{"formula": "Ca2Pd5Cu2Ge", "sg": "P4/mbm", "xc": "r²SCAN", "unit-cell volume [Å³]": 332.0, "number of atoms in the cell": 20}
{"formula": "CaYAuSi3", "sg": "Fmmm", "xc": "r²SCAN", "unit cell volume (Z = 8) [Å³]": 983.0}
{"formula": "Pb4As2S5Te2", "sg": "R-3m", "xc": "DFT-LDA", "unit cell volume (hexagonal axes) [Å³]": 970.8, "number of formula units Z": 3}
{"formula": "CdPd2MgSr", "sg": "I-4m2", "xc": "PET-MAD-S 1.6 (machine-learned potential)", "volume of the unit cell [Å³]": 221.8, "number of formula units Z": 2}
{"formula": "Zn4NiY", "sg": "P-6m2", "xc": "r²SCAN", "unit cell volume (6 atoms) [Å³]": 94.50}
{"formula": "Cr2LaSiGeC", "sg": "P4mm", "xc": "GGA-PBEsol", "cell volume V (Z = 1) [Å³]": 86.63, "volume per atom [Å³]": 14.44}
{"formula": "GaNi4Zr", "sg": "F-43m", "xc": "SOGGA", "unit cell volume [Å³]": 299.1, "number of formula units Z": 4}
{"formula": "FeGa2Se4", "sg": "I-42m", "xc": "GGA-PBEsol", "cell volume (14 atoms) [Å³]": 325.9, "volume per atom [Å³]": 23.28}